| Formula | Space group | Functional | Cell volume per atom [Å^3/atom] |
|---|---|---|---|
| La$_{2}$O$_{5}$Se | Pc, #7 | DFT (r2SCAN) | 16.9 |
| Ru$_{2}$La$_{3}$P$_{2}$O$_{4}$ | I4/mmm, #139 | DFT (r2SCAN) | 17.7 |
| Sr12Au6Al | Im-3 | DFT (r2SCAN) | 36.1 |
| Tl$_{5}$Sm$_{3}$ | Cmcm, #63 | DFT (r2SCAN) | 27.6 |